Simulation summary

Calculations on Mg and Zn on each other's sites in MgZnO2 [P3m1] (charge: 0) with r2SCAN yield a close anti-site pair energy of -0.01 eV.

Calculations on Ba and Ca on each other's sites in Ba3Ca2Si2N6 [C2/c] (charge: 0) with r2SCAN yield a close anti-site pair energy of 0.99 eV.